We ran r2SCAN on CsTbC2O6 (C2/c) and found that its mean electron effective mass is 1.20 electron masses.

We ran r²SCAN+rVV10 on CeOBr (P4/nmm) and found that its mean electron effective mass is 2.00 electron masses.

When ScTlF6 (R-3) is calculated with TASK (remark: doubtful), the mean electron effective mass is 1.41 electron masses.

When GeSb4S7 (P-3m1) (+0.75% biaxial strain in the (0001) plane) is calculated with GLLB-SC, the mean electron effective mass is 0.25 electron masses.